First-principles data

Within r2SCAN+SOC, holes in zinc-blende GaN [F-43m] is found to have a maximum S²σ/τ at room temperature of 22 ×10¹⁰ W/(m K² s), a maximum S²σ/τ at 600 K of 60 ×10¹⁰ W/(m K² s) and a maximum S²σ/τ at 900 K of 100 ×10¹⁰ W/(m K² s).
Bi2GeS [#122] was studied in r²SCAN, where its E_f equals 0.24 eV/atom.
Within r2SCAN+rVV10 shifted to the HSE06 gap, K4P21I [Cmcm] is found to have a long-wavelength refractive index of 2.51, an electronic dielectric constant of 6.30, a RI at 589 nm of 2.73, an optical anisotropy Δn in the long-wavelength limit of 0.224, a birefringence Δn at 589 nm of 0.279 and an E_onset (direct absorption, α = 1/μm) of 2.44 eV.
HfZrSi [Ima2] was studied in r²SCAN, where its incompressibility equals 140 GPa.